Simulation summary

BaMgLa2O5 (space group Immm) | GGA-PBEsol | computed band gap 2.57 eV
La2MgCSb (space group P4/mmm) | r²SCAN | mean Bader atomic volume of lanthanum 23.7 Å³ | mean Bader atomic volume of magnesium 8.6 Å³ | mean Bader atomic volume of carbon 23.1 Å³ | mean Bader atomic volume of antimony 45.2 Å³
TiTa4Nb5 (space group P4/mmm) | r²SCAN | bulk modulus K 173 GPa
hexagonal lanthana (space group P-3m1) | HSE06+BSE (remark: doubtful) | binding energy E_b of the lowest-energy direct exciton 0.493 eV | refractive index at 589 nm including excitonic effects 2.202 [experiment: refractive index = 1.89 (at 2000 nm)]
Co2AlSi3 (space group Pn-3m) | PET-OMAD-S (machine-learned potential) | polycrystalline transverse sound velocity 4.054 km/s | Debye characteristic temperature from elastic data 573.6 K
BiRuIrTeSeS (space group P21) | optB86b-vdW | mean atomic volume 19.9 Å3/atom
Cu5Au2Al2 (space group C2/m) | r²SCAN | ΔH_f -0.14 eV atom⁻¹
Eu2BiVO6 (space group Cmc21) | r²SCAN | m*_h,∥c 7.9 m0 | m*_h,b 19 m0 | hole effective mass along the a axis 19 m0